Computed values

compound & symmetry & theory & average distance d$_{avg}$ from Pd to the 13 nearest atoms [angstrom] & average distance d$_{avg}$ from Ag to the 13 nearest atoms [angstrom] \\
\hline
Pt$_{8}$Ag$_{3}$PdGe$_{4}$ & Cm, No. 8 & r2SCAN & 2.879 & 2.910 \\